Simulation summary

PET-OMat-S (machine-learned potential) predicts that NbCr3C4 [C2/m, monoclinic] has a cell volume V (Z = 2) of 150.4 Å³.

r2SCAN+rVV10 predicts that Na6MgO4 [P63mc, hexagonal] has a cell volume V of 284.0 Å³, a number of formula units Z of 2 and a volume per atom of 12.91 Å³.